First-principles data

## HfSi2C3 (Imm2)
DFT-PBEsol results
modulus of rigidity (Hill average): 66.72 GPa
VRH Young's modulus: 179.3 GPa
Hill-averaged Poisson ratio: 0.344
longitudinal sound speed in the polycrystalline material: 6.701 km/s
transverse acoustic velocity v_T in polycrystalline form: 3.272 km/s
θ_D from elastic constants: 477.7 K